DFT results

## Fm-3m BaTe(100) on Pca21 HfO2(100)
r²SCAN+rVV10 with HSE06 band edges results
VBM of the film relative to the substrate: 3.13 eV
CBM of the film relative to the substrate: -0.86 eV

## P-4m2 HgCdTe2(100) [zincblende (110)] on P-4m2 CdZnTe2(100) [zincblende (110)], fit 3
r²SCAN+rVV10 with HSE06 band edges results
VBM of the film relative to the substrate: 0.160 eV
CBM of the film relative to the substrate: -0.937 eV

## film of Sb2TeSe2(0001) [R3m] on BBO(11-20) [R3c]
r²SCAN+rVV10 with HSE06 band edges results
VBM of the film relative to the substrate: 2.22 eV
CBM of the film relative to the substrate: -4.00 eV

## P-3m1 MgBr2(0001) on P63/mmc GaS(0001)
r²SCAN+rVV10 with HSE06 band edges results
VBM of the film relative to the substrate: -1.77 eV
CBM of the film relative to the substrate: 1.41 eV

## film of zinc oxide (11-20) [P6_3mc] on gallium nitride (11-20) [P6_3mc], coincidence cell 2
r²SCAN+rVV10 with HSE06 band edges results
VBM of the film relative to the substrate: -0.722 eV
CBM of the film relative to the substrate: -1.40 eV
expt.: the interface of GaN with ZnO: valence band offset = 0.8 eV (GaN's edge is the higher, film, ZnO grown by plasma-enhanced MBE, XPS/UPS), conduction band offset = 0.7 eV (GaN's edge is the higher, film, sputtered ZnO, XPS)

## film of Ba2ZnSb2(011) [Ibam] on indium monoselenide (0001) [P-6m2], coincidence cell 2
r²SCAN+rVV10 with HSE06 band edges results
VBM of the film relative to the substrate: 1.23 eV
CBM of the film relative to the substrate: 0.741 eV

## film of RbTbSe2(0001) [R-3m] on molybdenum ditelluride (0001) [P6_3/mmc], coincidence cell 2
r²SCAN+rVV10 with HSE06 band edges results
remark: 4f levels left out
VBM of the film relative to the substrate: 0.834 eV
CBM of the film relative to the substrate: 2.16 eV

## Pmc21 InGaN2(100) [wurtzite (11-20)] on P-3m1 Mg3Nb6O11(0001)
r²SCAN+rVV10 with HSE06 band edges results
VBM of the film relative to the substrate: -1.35 eV
CBM of the film relative to the substrate: -0.93 eV

## film of lanthanum oxide (0001) [P-3m1] on AlInP2(100) [P-4m2] [zincblende (110)]
r²SCAN+rVV10 with HSE06 band edges results
VBM of the film relative to the substrate: -2.32 eV
CBM of the film relative to the substrate: 0.77 eV

## film of calcium telluride (100) [Fm-3m] on scandium oxide (100) [Ia-3]
r²SCAN+rVV10 with HSE06 band edges results
VBM of the film relative to the substrate: 3.62 eV
CBM of the film relative to the substrate: -0.0432 eV

## film of magnesium iodide (0001) [P-3m1] on germanium telluride (100) [Fm-3m], coincidence cell 2
r²SCAN+rVV10 with HSE06 band edges results
VBM of the film relative to the substrate: -2.55 eV
CBM of the film relative to the substrate: 1.31 eV

## film of barium zinc fluoride (010) [Cmc2_1] on barium stannate (100) [Pm-3m], coincidence cell 3
r²SCAN+rVV10 with HSE06 band edges results
VBM of the film relative to the substrate: -1.57 eV
CBM of the film relative to the substrate: 3.01 eV